Computed values

crystal & space group & case & theory & result \\
\hline
spinel Tm2CdS4 & - & temp. 600 K & r2SCAN & cubic anharmonic force as a percentage of the harmonic force at classical thermal displacements 28; percentage contribution of four-phonon processes to the scattering of heat-carrying phonons 16; percentage of κ_lat carried by phonon coherences 6 \\
SrY2O4 & Pnma & at 300 K & r2SCAN & cubic anharmonic force as a percentage of the harmonic force at classical thermal displacements 14; percentage contribution of four-phonon processes to the scattering of heat-carrying phonons 11; percentage of κ_lat carried by phonon coherences 11 \\
MgAlBO4 & Pnma & temp. 600 K & r2SCAN & cubic anharmonic force as a percentage of the harmonic force at classical thermal displacements 16; percentage contribution of four-phonon processes to the scattering of heat-carrying phonons 7; percentage of κ_lat carried by phonon coherences 11 \\
Mg2CdS3 & Fdd2 & temp. 300 K & r2SCAN & cubic anharmonic force as a percentage of the harmonic force at classical thermal displacements 21; percentage contribution of four-phonon processes to the scattering of heat-carrying phonons 12 \\
Gd3Au3Bi4 & I-43d & temp. 300 K & r2SCAN+rVV10 & cubic anharmonic force as a percentage of the harmonic force at classical thermal displacements 20; percentage contribution of four-phonon processes to the scattering of heat-carrying phonons 5; percentage of κ_lat carried by phonon coherences 11 \\
SrZrSi2O7 & P2_1/c & temp. 300 K & r2SCAN & cubic anharmonic force as a percentage of the harmonic force at classical thermal displacements 13; percentage contribution of four-phonon processes to the scattering of heat-carrying phonons 10; percentage of κ_lat carried by phonon coherences 15 \\
Ba2LaRuO6 & C2/m & temp. 300 K & r2SCAN & cubic anharmonic force as a percentage of the harmonic force at classical thermal displacements 15; percentage contribution of four-phonon processes to the scattering of heat-carrying phonons 19; percentage of κ_lat carried by phonon coherences 21 \\
CaMg2Sb2 & P-3m1 & at 600 K & r2SCAN+rVV10 & cubic anharmonic force as a percentage of the harmonic force at classical thermal displacements 28; percentage contribution of four-phonon processes to the scattering of heat-carrying phonons 13; percentage of κ_lat carried by phonon coherences 4 \\
berthierite (FeSb2S4) & - & temp. 300 K & r2SCAN & cubic anharmonic force as a percentage of the harmonic force at classical thermal displacements 19; percentage contribution of four-phonon processes to the scattering of heat-carrying phonons 10; percentage of κ_lat carried by phonon coherences 17 \\
Ca4TiN4 & P-1 & at 300 K & r2SCAN & cubic anharmonic force as a percentage of the harmonic force at classical thermal displacements 14; percentage contribution of four-phonon processes to the scattering of heat-carrying phonons 8; percentage of κ_lat carried by phonon coherences 12 \\
YTiSbO6 & P-31c & temp. 600 K & r2SCAN & cubic anharmonic force as a percentage of the harmonic force at classical thermal displacements 20; percentage contribution of four-phonon processes to the scattering of heat-carrying phonons 7; percentage of κ_lat carried by phonon coherences 15 \\